DFT results

compound, space group, functional, depth of the self-trapped hole's level [eV], hole self-trapping energy [eV]
Li₄TeO₅, P1̄, DFT (r2SCAN), 2.69, 1.03